Compound; Symmetry; Theory; Result
Al2ZrO5; Cmcm; rigid-ion Morse (force field); "unit-cell volume 358.9 Å³; number of formula units Z 4"
Ba3SrMg2Te2O12; R3m; HSE06; "unit-cell volume (hexagonal axes) 789.0 Å³; number of formula units Z 3; volume per atom 13.15 Å³"
PbGeF6; Fm-3m; r²SCAN; "unit-cell volume 613.4 Å³; number of formula units Z 4; volume per atom 19.17 Å³"
Y2IrCu3; R-3m; HSE06; "unit-cell volume (hexagonal axes, Z = 3) 309.0 Å³; volume per atom 17.17 Å³"